trigonal Sr3Ag2Mg2P4 (P-3m1), (10-10)-plane biaxial strain: -1% | r2SCAN meta-GGA | lowest optical phonon at the zone centre (negative if imaginary) 57.95 cm⁻¹
anti-CdI2-type dititanium oxide | SevenNet-l3i5 (machine-learned potential) | lowest optical phonon at the zone centre (negative if imaginary) 185.3 cm⁻¹